Simulation summary

## AuSnSb2 [Cmmm]
DFT-LDA results
unit-cell volume (8 atoms): 197.8 Å³

## HfGa [P-6m2]
GGA-PBE results
unit-cell volume (2 atoms): 39.13 Å³

## MgZn3SSe3 [Cm]
PET-OMat-S (machine-learned potential) results
unit-cell volume: 376.1 Å³
number of formula units Z: 2

## In2Al3As4Bi [I-4m2]
PET-OMat-S (machine-learned potential) results
unit-cell volume (20 atoms): 553.8 Å³

## FePtSe4 [P2_1/c]
r²SCAN results
remark: doubtful
unit-cell volume: 213.0 Å³
number of atoms in the cell: 12

## TaNbCN [P3m1]
GGA-PBE results
unit-cell volume: 54.71 Å³
number of formula units Z: 1

## Sb4Se4BrCl3 [P3m1]
r2SCAN+D3(BJ) results
unit-cell volume (12 atoms): 343.6 Å³

## chalcopyrite CuAlSe2 [I-42d]
DFT-LDA results
unit-cell volume (16 atoms): 330.4 Å³

## SiC3 [P-4m2]
SCAN results
unit-cell volume: 31.80 Å³
number of atoms in the cell: 4

## TiSe2 [P4_2/mnm]
HISS results
unit-cell volume (Z = 2): 134.2 Å³

## AgCNTe [Cm]
HSE results
unit-cell volume: 241.3 Å³
number of atoms in the cell: 8

## LiHfRhGe [F-43m]
vdW-DF-C09 results
unit-cell volume (16 atoms): 236.5 Å³
volume per atom: 14.78 Å³

## LiGa3 [Pm-3m]
GGA-PBEsol results
unit-cell volume: 64.72 Å³
number of atoms in the cell: 4

## bcc Au
r²SCAN results
unit-cell volume (2 atoms): 35.80 Å³

## MgHg3S4 [P3m1]
PET-OMat-S (machine-learned potential) results
unit-cell volume: 207.9 Å³
number of atoms in the cell: 8

## Mg2VRh5B2 [P4/mbm]
GGA-PBEsol results
unit-cell volume (20 atoms): 250.6 Å³
volume per atom: 12.53 Å³

## CuAuGeSe3 [Cc]
r2SCAN+rVV10 results
unit-cell volume (24 atoms): 553.4 Å³
volume per atom: 23.06 Å³

## chalcopyrite AgInTe2
GGA-PBEsol results
unit-cell volume: 528.2 Å³
number of formula units Z: 4
volume per atom: 33.01 Å³

## Zr3S4 [Cmmm]
r²SCAN results
unit-cell volume (14 atoms): 275.7 Å³

## Na2PtS2 [Immm]
MACE-MPA-0+D3(BJ) (machine-learned potential) results
unit-cell volume: 188.2 Å³
number of formula units Z: 2
volume per atom: 18.82 Å³

## CsScS2 [P6_3/mmc]
r²SCAN results
unit-cell volume: 207.1 Å³
number of formula units Z: 2

## NaRuIrO6 [P312]
HSE results
unit-cell volume: 117.6 Å³
number of atoms in the cell: 9

## Tl3LaTm2Se6 [C2/m]
r2SCAN+rVV10 results
unit-cell volume (24 atoms): 695.8 Å³

## TiPt2 [Cmcm]
GGA-PBEsol results
unit-cell volume (Z = 4): 181.5 Å³